DFT (r2SCAN) predicts that a (010)-oriented surface of orthorhombic PdF₄ (space group Fdd2) (terminated by a half-occupied layer of F, with a half-occupied layer of F and Pd beneath) (remark: The electron affinity lies outside the usual range, so it may be wrong) has an occupied surface-state energy referenced to the valence band top of 0.68 eV, an energy separation of unfilled surface states below the conduction-band bottom of 0.14 eV and an isotropic surface stress f (tensile positive) of 0.8 N/m.